Computed values

Calculations on CaMn2Sb2 [P-3m1] with HSE06 hybrid DFT yield a calculated Eg of 0.87 eV.
Calculations on CdPb5Se3Te3 [P3m1, No. 156] (-3% biaxial strain in the (11-20) plane) with HSE06 hybrid DFT yield a calculated Eg of 0.83 eV.